We ran N12 on CsLi3Ta4Se12 (space group Im-3) and found that its unit cell volume is 883.8 Å³ and its number of formula units Z is 2.
We ran MACE-MPA-0 (machine-learned potential) on tetragonal BaNi2As2 (space group I4/mmm) and found that its unit-cell volume (Z = 2) is 202.0 Å³.